Simulation summary

| compound | space group | functional | result |
|---|---|---|---|
| monoclinic CLa$_{8}$NiRh$_{2}$ | #10 | DFT (r2SCAN) | average atomic basin volume of lanthanum from Bader analysis 31.4 Å^3; average atomic basin volume of nickel from Bader analysis 31.5 Å^3; average atomic basin volume of rhodium from Bader analysis 34.0 Å^3; average atomic basin volume of carbon from Bader analysis 19.6 Å^3 |
| cubic AlGaNiRu | #216 | DFT (r2SCAN) | calculated band-gap energy 0.00 eV |
| MgAu8Al2 | C2/m | hybrid DFT (HSE06) | calculated band-gap energy 0.00 eV |
| tetragonal AlTi$_{6}$Zn | #123 | DFT (r2SCAN) | wavelength of the reflectance dip 450 nm; dip reflectance 51 % |